Simulation summary

## Ga2Mg2SeS4 [P-3m1, trigonal]
HSE results
computed band-gap energy: 1.34 eV